Simulation summary

crystal & space group & theory & result \\
\hline
hcp osmium & - & DFT-HSE06 & cell volume V (2 atoms) 27.60 Å³ \\
TlAgS$_{2}$ & I-4m2, tetragonal & DFT-PBEsol & cell volume V (8 atoms) 170.1 Å³; volume per atom 21.26 Å³ \\
Zn$_{4}$AgPt$_{3}$ & Pmmm, orthorhombic & DFT-r2SCAN & cell volume V (8 atoms) 115.9 Å³ \\
Sn$_{4}$InAg$_{15}$ & P4/mmm, tetragonal & DFT-r2SCAN & cell volume V 375.2 Å³; number of atoms in the cell 20 \\
BiAgLi$_{2}$ & Fm-3m, cubic & RPBE & cell volume V (Z = 4) 318.7 Å³ \\
Ga$_{3}$RuY$_{3}$Ge$_{2}$ & P-62m, hexagonal & PET-OMAD-S (machine-learned potential) & cell volume V (9 atoms) 171.9 Å³ \\
K$_{3}$S$_{2}$H$_{3}$Se & P-1, triclinic & DFT-r2SCAN & cell volume V (Z = 2) 432.9 Å³; volume per atom 24.05 Å³ \\
Ni$_{7}$Fe & Fm-3m, cubic & MACE-MPA-0 (machine-learned potential) & cell volume V (Z = 4) 352.9 Å³ \\
RbNaMg2Bi2 & P4mm & SCAN & cell volume V (6 atoms) 202.2 Å³ \\
Sn$_{8}$In$_{3}$Rh$_{9}$Rb$_{3}$ & P-6m2, hexagonal & r²SCAN+rVV10 & cell volume V 576.1 Å³; number of formula units Z 1 \\
wurtzstannite CZTSe & - & PET-MAD-S 1.6+D3(BJ) (machine-learned potential) & cell volume V (16 atoms) 364.4 Å³ \\
Ag3Sn & Fm-3m & DFT-PBEsol & cell volume V (Z = 4) 291.0 Å³; volume per atom 18.19 Å³ \\
Zn$_{2}$Ba$_{4}$SiSb$_{3}$ & Cm, monoclinic & DFT-r2SCAN & cell volume V 700.0 Å³; number of atoms in the cell 20 \\
Na$_{3}$InO$_{2}$ & Pmmm, orthorhombic & MACE-MPA-0 (machine-learned potential) & cell volume V 106.9 Å³; number of formula units Z 1; volume per atom 17.81 Å³ \\
C$_{4}$H$_{9}$N$_{7}$ & P2$_{1}$/m, monoclinic & r²SCAN+D3(BJ) & cell volume V (40 atoms) 352.4 Å³ \\
Ta$_{2}$HfO$_{7}$ & Pnna, orthorhombic & DFT-r2SCAN & cell volume V (Z = 4) 488.4 Å³; volume per atom 12.21 Å³ \\
Pt$_{3}$Cs$_{2}$Po$_{4}$ & C2/m, monoclinic & r²SCAN+rVV10 & cell volume V (Z = 2) 623.3 Å³ \\
RuCoSi$_{2}$ & P4mm, tetragonal & DFT-PBE & cell volume V 49.48 Å³; number of atoms in the cell 4 \\
GaZnY & P6$_{3}$/mmc, hexagonal & DFT-r2SCAN & cell volume V (Z = 2) 120.5 Å³; volume per atom 20.08 Å³ \\
Ni$_{5}$GeSb & Cmcm, orthorhombic & DFT-r2SCAN & cell volume V 385.3 Å³; number of atoms in the cell 28 \\
Sn$_{3}$AsSe$_{6}$ & P2$_{1}$/m, monoclinic & r²SCAN+rVV10 & cell volume V 518.6 Å³; number of formula units Z 2 \\
In3Ga4P3Sb4 & R3m & DFT-r2SCAN & cell volume V (hexagonal axes) 1159 Å³; number of formula units Z 3 \\
lithium indium diselenide & R-3m, rhombohedral & DFT-HSE06 & cell volume V (hexagonal axes, 12 atoms) 258.4 Å³; volume per atom 21.53 Å³ \\
barium metatantalate & Pbam, orthorhombic & HISS & cell volume V (Z = 2) 246.6 Å³ \\